First-principles data

Q: What does r²SCAN give for the (01-1) surface of CaAsP2 [P-1]?
A: The WF is 4.86 eV.

Task: estimate the HSE06+SOC result for CdS0.25Se0.4375Te0.3125/GaSb on GaSb(110) (remark: this method failed a lab check: barrier for electrons).
Answer: conduction band step from CdS0.25Se0.4375Te0.3125 to GaSb 0.542 eV

Task: estimate the r²SCAN result for La12ZnSn3 [P4/mmm].
Answer: zinc electric field gradient (V_zz) -0.03 ×10²¹ V/m²

Q: What does r2SCAN+U give for LiMn3(HSeO3)6(SeO3)2 [R-3] (at 300 K)?
A: The phonon frequency below which 50% of the heat is carried is 35 cm-1.

Task: estimate the r²SCAN result for HfV4Ru5 [P4/mmm].
Answer: Drude plasma frequency 3.72 eV, square root of the mean-square Fermi velocity 2.91 ×10⁵ m/s, ρ·λ 11.9 ×10⁻¹⁶ Ω m², minimum plasma energy ħω_p 2.06 eV, maximum plasma frequency 4.31 eV and figure of merit ρλ along the optimal transport axis 8.96 ×10⁻¹⁶ Ω m²

Q: What does r2SCAN+rVV10 give for SrBe4SnO7 [P63mc]?
A: The G is 126 GPa and the tensile modulus is 313 GPa.

Task: estimate the r2SCAN+rVV10 result for TcCl4 [Pbca].
Answer: hole effective mass along the c axis 28 m₀ and hole effective mass along b 35 m₀

Task: estimate the r2SCANh result for SrMg2P2 [P-3m1].
Answer: net magnetization 0.00 μB/atom